Computed values

DD-RSH-CAM predicts that ordered Mg0.75Cd0.25S (#215) has a calculated band gap by DD-RSH-CAM of 4.72 eV.